intermetallic Ta5Mo3 (space group P2/m) | DFT (r2SCAN) | E_hull: 5 meV per atom | atomisation energy per atom: 7.25 eV per atom | DOS at the Fermi level: 0.77 per eV per atom | bare electronic specific heat coefficient γ: 14.56 mJ/(mol K²) | crystal density: 14.57 g/cm^3 | formation energy per atom including spin-orbit coupling: -0.171 eV per atom